Computed values

| Crystal | Space group | System | Method | Remark | Result |
|---|---|---|---|---|---|
| rhombohedral C2 Mn1 O6 | R-3 | - | r2SCAN+U+rVV10 | - | magnetic transition temperature (MFA) 95 K; Weiss temperature 95 K |
| monoclinic ordered Hf₀.₇₅Zr₀.₂₅PdGe | Cm | - | DFT (PBEsol) | - | atomic volume 17.1 Å³/atom |
| Hf4SnC2P | P-6m2 | - | DFT (r2SCAN) | - | nearest-neighbour bond length d(Hf–C) 2.29 Å; nearest-neighbour bond length d(Hf–P) 2.62 Å; nearest-neighbour bond length d(Hf–Sn) 3.07 Å |
| triclinic Ba2 Ir7 O18 | P-1 | - | DFT (r2SCAN) | - | logarithmic derivative of the magnetic moment with respect to volume 2.71; bulk modulus under hydrostatic loading 141 GPa |
| amorphous Mg70Zn27Ag3 | - | - | DFT (r2SCAN) | a learned potential made the glass; not converged | thermopower at room temperature -5.7 μV K⁻¹ |
| NaLiScF5 | C2/c | - | DFT (r2SCAN) | - | me* (DOS) 7.7 mₑ; conduction band effective density of states Nc at room temperature 5.4e+20 cm⁻³; gap to the next-higher conduction band 0.03 eV; mh* 6.9 mₑ; hole density-of-states effective mass 6.6 mₑ; effective valence band density of states (300 K) 4.3e+20 cm⁻³ |
| amorphous 64Al₂O₃·18La₂O₃·18Y₂O₃ | - | - | r2SCAN+rVV10 | a learned potential made the glass | harmonic lattice specific heat CV at 500 K 0.657 J/(g K); harmonic lattice specific heat CV at 600 K 0.684 J/(g K) |
| rhombohedral Dy1 S2 Tl1 | R-3m | absolute temperature 300 K | r2SCAN+rVV10 | - | median mean free path of heat-carrying phonons 12 nm; median speed of heat-carrying phonons 1.9 km s⁻¹; κ-weighted median phonon relaxation time 6.4 ps |